KCaVCl₆ (P3̄1c); r2SCAN+U+rVV10; V local moment 1.76 μB
Ra₂CoReO₆ (Fm3̄m); r2SCAN+U; Co local moment 2.61 μB; Re local moment -0.40 μB
Eu₂PdH₆ (I4/mmm); r2SCAN meta-GGA; Eu local moment 6.55 μB; Pd local moment 0.05 μB
BiCd₂HfO₆ (R3); r2SCAN meta-GGA; Bi local moment 0.10 μB